Computed values

defect chalcopyrite HgIn₂Te₄
functional: r2SCAN with spin-orbit coupling
Rashba coefficient of the valence edge in r2SCAN: 0.17 eV Å
valley splitting of the valence edge in r2SCAN: 0.000 meV

PbHfO₃ [P4mm]
functional: r2SCAN with spin-orbit coupling
Rashba coefficient of the valence edge in r2SCAN: 0.30 eV Å
valley splitting of the valence edge in r2SCAN: 0.000 meV